Simulation summary

rhombohedral ScCu₉In₂ in R-3m
functional: DFT-r2SCAN
V/N: 14.1 Å3/atom

weberite-type La₃TaO₇, vacant La site (Va_La), at (0, 0, 0) on Wyckoff site 4a, growth optimized to form this defect
functional: r2SCAN with HSE06 band edges
remark: By its imaginary polar vibration the perfect crystal would distort at 0 K, and these numbers are for the undistorted form
midgap formation energy: 0.58 eV

tetragonal Mg₄NiPb in P4/nbm, (101) surface, nonmagnetic calculation
functional: DFT-r2SCAN
remark: perhaps lowered by a distortion
surface energy: 0.66 J/m^2

monoclinic AgB₂PO₆ in C2/c
functional: r2SCAN+rVV10
second-order elastic constant C11: 42.6 GPa
second-order elastic constant C12: 29.9 GPa
second-order elastic constant C13: 19.9 GPa
second-order elastic constant C22: 92.8 GPa
second-order elastic constant C23: 49.0 GPa
second-order elastic constant C33: 159 GPa

monoclinic LaInTeSe in Pm
functional: PET-MAD-S 1.6 (machine-learned potential)
remark: without LO-TO splitting
highest phonon wavenumber at q = 0 (without LO–TO splitting): 177 cm^-1

Ba2ZnWO6 in Fm-3m
functional: DFT-HSE06
assured m*_DOS,e (HSE06): 3.63 mₑ
min[E_CB2(k) − E_CB1(k)] for k near the CBM (HSE06, up to 5 eV): 0.59 eV

monoclinic C₃H₆NNaO₄ in P2₁/c
functional: r2SCAN+rVV10
enthalpy of formation: -0.76 eV per atom

monoclinic GaAl₃P₃As in Pm
functional: DFT-r2SCAN
V/N: 21.0 Å3/atom

monoclinic YInBr₆ in C2
functional: r2SCAN+SOC
valence-band spin splitting Δ_v: 0.00 meV
valence-band spin-splitting coefficient α: 0.10 eV Å
spin splitting of the conduction band: 0.00 meV
conduction band spin splitting parameter α_c: 0.07 eV Å

rhombohedral Ni₂FeSbO₆ in R3, at 300 kelvin
functional: r2SCAN+U
upper cut-off frequency enclosing 50% of the integrated spectral thermal conductivity κ(ω): 74 cm^-1
upper cut-off frequency enclosing 90% of the integrated spectral thermal conductivity κ(ω): 176 cm^-1

orthorhombic LaMoN₃ in Pmc2₁, uniaxial [010] strain of +0.8%
functional: DFT-PBEsol
remark: doubtful
ε_∞ (isotropic average): 14.71
static refractive index n(0) averaged over directions: 3.835

rhombohedral Zr₃TiSe₈ in R-3m
functional: r2SCAN+rVV10
effective hole mass parallel to the ab plane: 0.21 mₑ
m*_h,∥c: 2.9 mₑ